Calculated properties

Q: What does r2SCAN give for rhombohedral Ga1 O3 Sc1 (R-3) (temp. 300 K)?
A: The single-grain lattice thermal conductivity κl (a axis, 100 nm grain) is 6.9 W/m-K, the lattice thermal conductivity κL of an individual 100 nm crystallite along the b axis is 6.9 W/m-K and the lattice thermal conductivity κL of an individual 100 nm crystallite along the c axis is 6.4 W/m-K.

Q: What does PBEsol+D3(BJ) give for monoclinic Cd3 S2 Te1 (Cm) (+4.5% biaxial strain in (001), no Poisson relaxation)?
A: The calculated smallest direct gap is 0.409 eV.